Computed values

Q: What does r2SCAN+SOC give for SrPt₂ZnCd (I4̄m2)?
A: The volume of the unit cell is 212.1 Å³ and the number of formula units Z is 2.

Task: estimate the r²SCAN result for ZnAlPS (R3m).
Answer: conventional cell volume (hexagonal axes, 12 atoms) 240.2 Å³

Q: What does PET-OMat-S (machine-learned potential) give for Pb₅S₄Te (R3̄m)?
A: The volume of the unit cell (hexagonal axes) is 858.4 Å³ and the number of atoms in the cell is 30.

Q: What does DFT-LDA give for K₂TaCl₆ (Fm3̄m)?
A: The cell volume (36 atoms) is 857.4 Å³.

Task: estimate the MACE-MPA-0 (machine-learned potential) result for Hf₂Al₃C₄ (P6₃/mmc).
Answer: cell volume (Z = 2) 213.9 Å³

Q: What does GGA-PBE give for cubic GaN?
A: The volume of the unit cell is 94.34 Å³ and the number of atoms in the cell is 8.

Task: estimate the r2SCAN+U+rVV10 result for V₃Br₇Cl (P3m1).
Answer: conventional cell volume (Z = 1) 285.7 Å³

Q: What does GGA-PBEsol give for Na₂SnPbI₆ (P4/m)?
A: The volume of the unit cell (10 atoms) is 430.6 Å³.